{"compound": "Ta3Zn3N", "space_group": "No. 227", "method": "r2SCAN", "mean atomic volume [Å^3/atom]": 14}
{"compound": "La3Pd2Ge3", "space_group": "No. 63", "method": "r2SCAN", "mean atomic volume [Å^3/atom]": 24}